We ran r²SCAN on trigonal CsMnFeCl6 (P312) (remark: not the ground state) and found that its total spin moment is 10.00 μB per formula unit. When cubic NiRhPdGa (F-43m) is calculated with WC, the magnetic moment per formula unit is 0.87 μB. When Fe2Si (P63/mmc) is calculated with LDA (remark: another spin order may be lower), the net moment is 2.16 μB/formula unit. We ran optB86b-vdW on trigonal InSnF3 (P-3) and found that its total magnetic moment is 0.00 μB per formula unit. We ran r²SCAN+rVV10 on triclinic Al23AsO36 (P1) and found that its magnetic moment per formula unit is 0.00 μB. When orthorhombic Mn2Fe4CoNi5 (Pmm2) is calculated with PBEsol (remark: another spin order may be lower), the total magnetic moment per formula unit is 14.71 μB. When BeAl35C26As (Cm) is calculated with r²SCAN, the total spin moment per formula unit is 0.00 μB. When MnMoN2 (P63/mmc) is calculated with optPBE-vdW (remark: not the ground state), the total spin moment is 4.93 μB/formula unit. When LiBeB4N5 (Pbcm) is calculated with r²SCAN+rVV10, the total magnetic moment is 0.00 μB per formula unit. We ran r²SCAN on cubic YFeO3 (Pm-3m) (remark: another spin order may be lower) and found that its net magnetic moment is 3.74 μB/formula unit. We ran r²SCAN on tetragonal CaNd2B15H2 (I4/mmm) (remark: 4f moments left out) and found that its total magnetic moment per formula unit is 0.00 μB. We ran r²SCAN+SOC on VS2 (P-6m2) (remark: other calculations of this phase find no net moment) and found that its total magnetic moment per formula unit is 0.97 μB. When triclinic AgAu2BiO (P-1) is calculated with r²SCAN+rVV10, the total spin moment is 0.00 μB/formula unit. We ran PBEsol on trigonal Fe2Mn (P-3m1) (remark: another spin order may be lower) and found that its magnetic moment is 4.88 μB/formula unit. When tetragonal Cu3BrCl2 (P4_2/mmc) is calculated with r²SCAN+rVV10, the magnetic moment is 0.00 μB per formula unit. We ran r²SCAN+rVV10 on monoclinic TlRhTeBr2 (C2/m) and found that its magnetic moment is 0.00 μB/formula unit. We ran r²SCAN on trigonal Si2As2O7 (P3) and found that its magnetic moment is 0.00 μB per formula unit. We ran r²SCAN+U on Mg3Fe4V6O24 (P-1) and found that its magnetic moment is 0.00 μB/formula unit. When orthorhombic LiCu2O2 (Pnma) is calculated with r²SCAN, the magnetic moment is 0.00 μB per formula unit. When cubic LuURh2 (Fm-3m) is calculated with r²SCAN, the magnetic moment is 2.25 μB/formula unit. We ran LAK on orthorhombic Sr2BeP2 (Ibam) and found that its total spin moment per formula unit is 0.00 μB. When trigonal Cu2VAlO4 (P-3m1) is calculated with PBEsol+SOC (remark: another spin order may be lower), the total magnetic moment per formula unit is 1.88 μB. We ran r²SCAN on rhombohedral Sc3VCo4 (R-3m) (remark: doubtful; another spin order may be lower) and found that its total spin moment per formula unit is 2.18 μB. When monoclinic MoO2 (P2_1/c) is calculated with r²SCAN+D3, the net magnetic moment is 0.00 μB/formula unit. We ran PBE on Zr2AlN (P63/mmc) and found that its net magnetic moment per f.u. is 0.00 μ_B. When trigonal TlBeBr4 (P-3) is calculated with r²SCAN+rVV10, the magnetic moment is 0.00 μB/formula unit. When Co2TiGa (Fm-3m) is calculated with PBE, the total spin moment is 1.0 μB per formula unit. When orthorhombic KNOF2 (Pnma) is calculated with r²SCAN, the magnetic moment is 0.00 μB/formula unit. We ran vdW-DF-cx on trigonal InAlS2 (P3m1) and found that its net magnetic moment is 0.00 μB/formula unit. When trigonal Ba2Fe(CN)6 (P-3) is calculated with r²SCAN+rVV10, the total spin moment is 0.00 μB/formula unit. When CePrH6 (P4/mmm) is calculated with r²SCAN (remark: another spin order may be lower), the magnetic moment is 3.06 μB/formula unit. We ran PBE on orthorhombic HfV2Si2 (Pbcm) and found that its total magnetic moment is 0.00 μB/formula unit.